Calculated properties

Ga2Se5 in C2/m by r²SCAN+SOC -> thermoelectric power of the undoped crystal at 900 K -388 uV/K
Ag2HgGeTe3Se in Cm by HSE06+SOC -> thermoelectric power of the undoped crystal at 300 K -270 uV/K, thermoelectric power of the undoped crystal at 600 K -201 uV/K, thermoelectric power of the undoped crystal at 900 K -164 uV/K
MgHfNi2Bi2 in I-42d, No. 122 by r²SCAN+SOC (remark: The undoped crystal's own electrons and holes change the coefficient by 10 μV/K or more up to 10¹⁸ per cm³ at 300 K, up to 10¹⁹ at 600 K and up to 10²⁰ at 900 K, and the second set's often at heavier doping and lower temperature too. Those values hang on the gap, and on giving electrons and holes the same relaxation time. HSE06 gives these bands a gap of 0.26 eV) -> thermoelectric power of the undoped crystal at 300 K 108 uV/K, thermoelectric power of the undoped crystal at 600 K 33 uV/K, thermoelectric power of the undoped crystal at 900 K 22 uV/K
La2SnS5 in Pbam, No. 55 by HSE06+SOC -> Seebeck coefficient along a at zero doping and T = 900 K 42 uV/K, intrinsic Seebeck coefficient along the b axis at 300 K -843 uV/K, intrinsic Seebeck coefficient along the b axis at 600 K -470 uV/K, intrinsic Seebeck coefficient along the b axis at 900 K -355 uV/K